Calculated properties

RPBE gives the monoclinic Ir7Ru5(31-3) surface (Cm) (remark: on the second side of (31−3), next to Ru) a dissociation barrier of adsorbed N2 (RPBE) of 1.70 eV, an activation barrier E_a for dissociating gaseous N2 on the surface, calculated with the RPBE functional of 1.27 eV, a RPBE dissociative adsorption energy of N2 (adjacent fragments) of 0.27 eV and a RPBE energy of the N2 dissociation transition state relative to the gas-phase molecule and clean surface of 1.273 eV.